First-principles data

| Formula | Space group | Theory | Unit cell volume (Z = 2) [Å³] |
|---|---|---|---|
| Hf2CuAl3 | Cm | PBEsol | 199.6 |